Simulation summary

1. tetragonal ScCu2YO2Se2 (space group P4mm, no. 99), electron carriers: r²SCAN + SOC (remark: The undoped crystal's own electrons and holes change the coefficient by 10 μV/K or more up to 10¹⁸ per cm³ at 900 K, and the second set's often at heavier doping and lower temperature too. Those values hang on the gap, and on giving electrons and holes the same relaxation time. r2SCAN usually makes a gap too narrow. HSE06 gives these bands a gap of 2.10 eV) peak relaxation-time-normalized power factor at 300 K 7.4 ×10¹⁰ W/(m K² s), peak relaxation-time-normalized power factor at 600 K 17 ×10¹⁰ W/(m K² s), peak relaxation-time-normalized power factor at 900 K 26 ×10¹⁰ W/(m K² s)